First-principles data

Q: What does an optimally tuned hybrid (PBE-based) give for InPSe2S2 (C2, #5)?
A: The tuned percentage of short-range HF exchange is 31.9 % and the quadratic spread of the Wannier function used to tune the functional is 2.26 Å².

Q: What does an optimally tuned hybrid (PBE-based) give for the copper magnesium tin telluride Cu2MgSnTe4 (I-42m, #121)?
A: The tuned percentage of short-range HF exchange is 32.7 % and the quadratic spread of the Wannier function used to tune the functional is 3.01 Å².

Q: What does an optimally tuned hybrid (PBE-based) give for the cesium silver niobium sulfide Cs2AgNbS4 (Fddd, #70)?
A: The tuned percentage of short-range HF exchange is 26.4 % and the quadratic spread of the Wannier function used to tune the functional is 2.58 Å².